rock-salt CaS (space group Fm-3m) (+1.2% uniaxial strain along [001]) was studied in PET-OMAD-S (machine-learned potential), where its energy relative to the unstrained cell equals 1.205 meV/atom and its uniaxial stress, positive in tension equals 1.411 GPa.